Calculated properties

- RuPtP [F-43m]: DFT-r2SCAN magnetic moment 0.00 Bohr magnetons per atom